1. glassy Ti–Zr–W–B (32 at.% Ti, 26 at.% Zr, 24 at.% W and 18 at.% B): DFT-r2SCAN (remark: a learned potential made the glass; not converged) thermopower at 300 K 3.1 μV/K